DFT results

Pt2PbSb [Pmmn]; PBEsol; total spin moment 0.00 μB/formula unit
Cu2MgTe2 [P-3m1]; HSE06+D3; total spin moment 0.00 μB/formula unit
Au4V [C2/m]; HSEsol; total spin moment 0.00 μB/formula unit
Co2Ga2Sn [P-3m1]; r2SCAN; total spin moment 0.00 μB/formula unit
InLi5Se4 [P21/m]; r2SCAN+rVV10; total spin moment 0.00 μB/formula unit
Pt2FeBa7O12 [R32]; PBE+U (remark: another spin order may be lower); total spin moment 4.00 μB/formula unit
EuNaO2 [I41/amd]; r2SCAN; total spin moment 6.0 μB/formula unit
CaAl2O4 (calcium monoaluminate) [P21]; r2SCAN+rVV10; total spin moment 0.00 μB/formula unit